Computed values

LuScB2O6 in R-3; LDA; cell volume (hexagonal axes, Z = 3) 307.0 Å³